{"formula": "V3P", "sg": "P42/n", "xc": "r2SCAN meta-GGA", "ratio of the second-largest to the largest principal plasma energy": 1, "solar absorptivity of a planar surface [%]": 39, "T_vis (daylight, 10 nm thick film) [%]": 17, "−ε1/ε2 at 633 nm": 0.02, "reflectivity R(λ = 633 nm) [%]": 59, "reflectance difference between polarizations at 633 nm [points]": 5}
{"formula": "LaRhIn2", "sg": "Cmcm", "xc": "r2SCAN+rVV10", "ratio of the second-largest to the largest principal plasma energy": 0.93, "solar absorptivity of a planar surface [%]": 47, "T_vis (daylight, 10 nm thick film) [%]": 21, "−ε1/ε2 at 633 nm": 0.00, "reflectivity R(λ = 633 nm) [%]": 51, "reflectance difference between polarizations at 633 nm [points]": 11}
{"formula": "platinum silicide (Pt3Si2)", "sg": "Cmcm, orthorhombic", "xc": "r2SCAN meta-GGA", "ratio of the second-largest to the largest principal plasma energy": 0.66, "solar absorptivity of a planar surface [%]": 43, "T_vis (daylight, 10 nm thick film) [%]": 31, "−ε1/ε2 at 633 nm": 0.10, "reflectivity R(λ = 633 nm) [%]": 54, "reflectance difference between polarizations at 633 nm [points]": 23}
{"formula": "delta-MoN", "sg": "P63mc", "xc": "r2SCAN meta-GGA", "ratio of the second-largest to the largest principal plasma energy": 0.94, "solar absorptivity of a planar surface [%]": 39, "T_vis (daylight, 200 nm thick film) [%]": 0.00, "−ε1/ε2 at 555 nm": 0.00, "reflectivity R(λ = 555 nm) [%]": 52, "reflectance difference between polarizations at 555 nm [points]": 6}
{"formula": "intermetallic HfTaRe", "sg": "Imma, orthorhombic", "xc": "r2SCAN meta-GGA", "ratio of the second-largest to the largest principal plasma energy": 0.89, "solar absorptivity of a planar surface [%]": 41, "T_vis (daylight, 200 nm thick film) [%]": 0.00, "−ε1/ε2 at 555 nm": 0.00, "reflectivity R(λ = 555 nm) [%]": 60, "reflectance difference between polarizations at 555 nm [points]": 5}
{"formula": "AgSb2As", "sg": "P4mm, tetragonal", "xc": "r2SCAN meta-GGA", "ratio of the second-largest to the largest principal plasma energy": 1, "solar absorptivity of a planar surface [%]": 19, "T_vis (daylight, 200 nm thick film) [%]": 0.00, "−ε1/ε2 at 555 nm": 1.20, "reflectivity R(λ = 555 nm) [%]": 84, "reflectance difference between polarizations at 555 nm [points]": 21}
{"formula": "Na4GaVO4", "sg": "R-3m", "xc": "r2SCAN meta-GGA", "ratio of the second-largest to the largest principal plasma energy": 0.83, "solar absorptivity of a planar surface [%]": 50, "T_vis (daylight, 10 nm thick film) [%]": 95, "−ε1/ε2 at 633 nm": 0.00, "reflectivity R(λ = 633 nm) [%]": 58, "mean interband contribution to Im ε between 800 and 2500 nm": 2.4}
{"formula": "copper aluminum germanide (Cu9Al3Ge)", "sg": "P-42m, tetragonal", "xc": "r2SCAN meta-GGA", "ratio of the second-largest to the largest principal plasma energy": 1, "solar absorptivity of a planar surface [%]": 32, "T_vis (daylight, 10 nm thick film) [%]": 19, "−ε1/ε2 at 633 nm": 0.44, "reflectivity R(λ = 633 nm) [%]": 66, "reflectance difference between polarizations at 633 nm [points]": 1}
{"formula": "KLa2Mn2O7", "sg": "I4/mmm", "xc": "r2SCAN meta-GGA", "remark": "only rough, in a semimetal", "ratio of the second-largest to the largest principal plasma energy": 1}
{"formula": "intermetallic ScHfPd6", "sg": "P63/mmc, hexagonal", "xc": "r2SCAN meta-GGA", "ratio of the second-largest to the largest principal plasma energy": 0.86, "solar absorptivity of a planar surface [%]": 48, "T_vis (daylight, 200 nm thick film) [%]": 0.00, "−ε1/ε2 at 555 nm": 0.00, "reflectivity R(λ = 555 nm) [%]": 55, "reflectance difference between polarizations at 555 nm [points]": 1}